r²SCAN predicts that the B2 MnNi(111) surface has an E_vac − EF of 4.02 eV.

r2SCAN+rVV10 predicts that the Pt1 Sb1 Sr1(10-11) surface (#187) (Sb-terminated, with Sr beneath) has an E_vac − EF of 4.10 eV.

r²SCAN predicts that the (310) surface of AgMn4O8 (I4/m) (ending in O over 2 O) has an E_vac − EF of 6.47 eV.

r²SCAN gives the (0001) surface of Sc2MgZn3 (P-3m1) (ending in half a plane of Mg over Zn) an E_vac − EF of 3.86 eV.